Computed values

[BEEF-vdW] Fe2InO (I41/amd) (remark: not the ground state): magnetic moment per formula unit = 0.00 μB